- Cu8In7GaSe8S8 [C2], (100) surface: r2SCAN meta-GGA surface energy per unit area 0.46 J/m^2
- single-layer MoSe2 supported on Ti3C2Cl2: r2SCAN+rVV10 with HSE06 band edges (remark: this method failed a lab check: a barrier's change between two contacts, against spectra) Φ_Bn 0.810 eV, Φ_Bp 0.996 eV
- cubic PaNiSn [F-43m, No. 216]: r2SCAN meta-GGA volume per atom 21.9 Å3/atom
- trigonal Ga4Cr2O9 [P-3c1, No. 165]: HSE06 hybrid DFT theoretical direct band gap 5.05 eV
- monoclinic Na5PuO6 [C2/m, No. 12]: r2SCAN meta-GGA hole effective mass at 29° from the c axis 2.3 mₑ, m* of holes at 29° from the normal to (100) 7.8 mₑ, m_h* along b 9.0 mₑ
- ScCoP [Pnma], (010) surface, 3.7 Å film: HISS theoretical direct gap E_g,dir 0.944 eV
- Ba3Pd7Ge4 [C2/m]: r2SCAN meta-GGA orbital-resolved DOS at E_F for Ba 5d (eV⁻¹ per Ba atom) 0.44, orbital-resolved DOS at E_F for Pd 4d (eV⁻¹ per Pd atom) 0.26, orbital-resolved DOS at E_F for Ge 4s (eV⁻¹ per Ge atom) 0.038, orbital-resolved DOS at E_F for Ge 4p (eV⁻¹ per Ge atom) 0.76
- rhombohedral CdAlSbS [R3m, No. 160]: DFT (PBEsol) bulk modulus K 55 GPa
- tetragonal RbK2OCl [P4/mbm, No. 127]: r2SCAN meta-GGA effective mass of electrons 0.42 mₑ
- monoclinic LiCo3O6 [C2/m, No. 12]: r2SCAN meta-GGA largest atomic magnetic moment 0.78 μB, magnetisation μ_0M 0.00 T, energy of the lowest non-ferromagnetic order relative to the ferromagnetic state -8 meV per magnetic atom
- h-BN-type magnesium oxide, electron carriers: HSE06 with spin–orbit coupling Seebeck coefficient at 900 K and a carrier concentration of 1e+18 cm⁻³ -511 uV/K, Seebeck coefficient at 900 K and a carrier concentration of 1e+19 cm⁻³ -315 uV/K, Seebeck coefficient at 900 K and a carrier concentration of 1e+20 cm⁻³ -138 uV/K
- Lu6TaBi2 [P-62m], (10-10) surface: r2SCAN meta-GGA work function Φ 3.17 eV
- rhombohedral Ca4PdS6 [R-3c, No. 167]: SevenNet-l3i5+D3(BJ) (machine-learned potential) volume per atom 20.6 Å3/atom
- monoclinic NaMgBO3 [C2/m, No. 12]: r2SCAN meta-GGA theoretical VBM–CBM gap 4.58 eV
- PKU-5 (Al4B6O15), Ho on Al's site, site 9b at 0.02 0.77 0.06: r2SCAN with HSE06 band edges photoluminescence linewidth at 300 K for recombination of a conduction-band electron with the defect in charge state +1 0.94 eV
- Pd2B(010) (Pnnm)/Ba5Sb4(100) (Cmce) interface: r2SCAN+rVV10 (remark: this method failed a lab check: work of separation) ideal work of separation (W_sep) 1.64 J/m^2